First-principles data

Formula & Space group & Case & Method & Strain perpendicular to the (11-20) plane [%] \\
\hline
hexagonal NiY2Ge3 & P6/mmm, No. 191 & +1.5% (11-20) biaxial strain & r²SCAN & -0.767 \\